formula	space group	functional	vibrational free energy at 50 K [meV atom⁻¹]	vibrational free energy at 100 K [meV atom⁻¹]	vibrational free energy at 200 K [meV atom⁻¹]	vibrational free energy at 298 K [meV atom⁻¹]	vibrational free energy at 600 K [meV atom⁻¹]	vibrational free energy at 1000 K [meV atom⁻¹]
Ba2Cd2O2TeSe	P3m1	r2SCAN+rVV10	29	23	-1	-36	-186	-443
HoBi2O4I	P4/mmm	DFT (r2SCAN)	45	41	24	-2	-122	-338
C2H12FeN10O6	P-1	r2SCAN+rVV10	190	189	184	174	123	15
In2IrO6	Pnnm	DFT (r2SCAN)	65	64	53	36	-54	-229
BaCaMg2Si2	P-3m1	DFT (r2SCAN)	33	29	10	-19	-151	-385
Mg2FeTeO6	P1	r2SCAN+U	72	71	65	51	-25	-180
KNaNbOF5	P4/nmm	DFT (r2SCAN)	48	45	29	4	-112	-323
Na2Ti3Cl8	C2/m	r2SCAN+U	31	27	8	-21	-155	-392
Rb3FeS3	P21/c	r2SCAN+rVV10	26	19	-6	-43	-199	-464
BaSiS3	C2/c	r2SCAN+rVV10	42	38	20	-8	-133	-357
BaThBr6	Pmma	r2SCAN+rVV10	18	10	-19	-60	-231	-517
CsRb3Mg2Pb2	Pm	DFT (r2SCAN)	12	0.0	-40	-91	-292	-620